tetragonal Ti4V (I4/m, #87) by r2SCAN meta-GGA → enthalpy of formation 0.1 eV atom⁻¹
rhombohedral Ba7Sc(BO3)6 (R-3, #148) by r2SCAN meta-GGA → EFG Vzz (Sc) 1.37 ×10²¹ V/m², quadrupole asymmetry parameter for scandium 0.00, Sc quadrupolar coupling constant CQ (absolute value) 7.28 MHz, highest Sc NQR frequency 1.56 MHz, EFG Vzz (B) 2.62 ×10²¹ V/m², quadrupole asymmetry parameter for boron 0.17